Simulation summary

Within r²SCAN+rVV10, Mn5Ni (P-62m) is found to have a N(E) within ~0.2 eV of E_F of 1.243 states/eV per atom.
AlBNAs (R3m) (-1% biaxial strain in the (11-20) plane) was studied in revM11, where its calculated smallest valence-to-conduction band gap at the same k-point equals 6.428 eV.
Within DFT-r2SCAN, LaAuZnAl2 (I-4m2) is found to have an absorption cross section per unit volume of a small sphere in water from 400 to 700 nm of 18 μm²/μm³ and an absorption cross section per unit volume of a small sphere in water from 700 to 1350 nm of 7.1 μm²/μm³.
Within DFT-r2SCAN, GdC6N9 (Cmcm) is found to have a nearest-neighbour bond length d(C–N) of 1.17 Å and a nearest-neighbour bond length d(Gd–N) of 2.44 Å.
Within DFT-r2SCAN, MoZn4Cd2 (I4/mmm) is found to have a bulk modulus of 96 GPa.
Within DFT-r2SCAN, KZr5N6 (P-6m2) is found to have a bulk modulus of 180 GPa.
Within DFT-HSE06, KNaTeO4 (P2_1/m) is found to have a calculated minimum vertical gap between the valence and conduction bands of 4.60 eV, a bandgap calculated with spin–orbit coupling (SOC) of 4.61 eV and a calculated E_g^dir (with SOC) of 4.61 eV.
Zr3Ir7Si4 (C2/m) was studied in DFT-r2SCAN, where its nearest-neighbour bond length d(Ir–Si) equals 2.32 Å, its nearest-neighbour bond length d(Zr–Si) equals 2.77 Å and its nearest-neighbour bond length d(Zr–Ir) equals 2.86 Å.
Within r²SCAN+U, Co3TeO6 (R3) is found to have a bulk modulus of 170 GPa.
A (100)-oriented slab of Ba6CaMg (~10 Å slab cut parallel to the {110} planes of the tetragonal parent structure) was studied in DFT-PBEsol, where its lattice parameter along the a axis equals 6.350 Å, its lattice parameter b equals 20.22 Å, its mean nearest-neighbor separation equals 3.844 Å and its vertical height h between the lowest and highest atoms equals 6.665 Å.
Within DFT-r2SCAN, Pb2Cd2S3Te (Pm) (+1.5% uniaxial strain along [010]) is found to have a lowest optical-branch frequency at the BZ center (negative for an imaginary mode) of 23.67 cm-1, an average ε_∞ of 7.760 and a n_∞ (orientational average) of 2.786.
Within DFT-r2SCAN, the (100) surface of Ca2SiS4 (Pnma) is found to have a surface energy γ of 0.6 J/m².
Within DFT-HSE06, AlThI (P-3m1) is found to have a calculated VBM–CBM gap of 0.0 eV.
Within DFT-r2SCAN, Ni3ZnAl2 (P4/mmm) (remark: metallic, and in good metals electrons carry most of the heat) is found to have an electron thermal conductivity k_e at room temperature (WF law) of 100 W/(m·K), a Pugh ratio (K/G) of 2.62, a speed of sound (longitudinal) of 6.12 km/s, a transverse wave speed c_T of 3.08 km/s, a mean sound speed of 3.45 km/s, a Θ_D of 453 K and a lower limit of lattice thermal conductivity of 1.3 W/(m·K).
A carbon atom occupying a phosphorus lattice site (C_P) in ordered CdSn0.5Si0.5P2 (I-4) was studied in r²SCAN with HSE06 band edges (remark: further charges may be stable), where its (-1/0) acceptor level above the valence band equals 0.15 eV and its (-1/0) acceptor level below the conduction band equals 1.80 eV.
NaZn2(SeO3)2(OH) (Pnma) was studied in DFT-HSE06, where its calculated minimum vertical gap between the valence and conduction bands equals 5.69 eV and its bandgap calculated with spin–orbit coupling (SOC) equals 5.69 eV.
Pd5Ni(10-10) surface (R32) (slab thickness = 4.0 Å) was studied in PBEsol+DMFT, where its maximum dynamically screened moment of a d shell in the paramagnetic state equals 0.942 Bohr magnetons and its largest instantaneous d-shell magnetic moment equals 1.045 Bohr magnetons.
Within r²SCAN+rVV10 with HSE06 band edges, a Ta2N(10-10)/ferroelectric orthorhombic HfO2(100) Schottky contact (remark: this method failed a lab check: a barrier's change between two metals on one substrate) is found to have an n-type SBH of 1.80 eV and a p-type SBH of 4.24 eV.
Within DFT-r2SCAN, MnAl2 (C2/c) is found to have a volume of 14 Å3/atom.
Pd8AuIn2(1 1 0) surface (C2/m) (slab thickness = 7.7 Å) was studied in SG4, where its N(E) within ~0.2 eV of E_F equals 0.661 states/eV per atom.
Rh2ZnIn2 (Immm) was studied in DFT-r2SCAN, where its unscreened Drude ħω_p equals 5.74 eV, its smallest principal Drude plasma energy ħω_p equals 4.14 eV, its energy of the lowest-lying plasmon equals 13.26 eV, its −Re(ε)/Im(ε) at a wavelength of 633 nm equals 0.36, its solar absorptance of an opaque sample equals 41 % and its visible light transmittance of a 10 nm film equals 36 %.
Within DFT-r2SCAN, Mn4GaGe3 (R3) is found to have a G-modulus of 45.9 GPa, a Young's modulus of 115 GPa, a Poisson ratio of 0.26, a ρ_calc of 7.28 g/cm³, a B of 78.6 GPa and an A^U of 0.25.
Within r²SCAN+rVV10, GaGeSe3 (P-31m) is found to have a calculated E_g (1L) of 1.63 eV.
AuCuIn (I4mm) was studied in DFT-r2SCAN, where its E_form equals -0.1 eV/atom.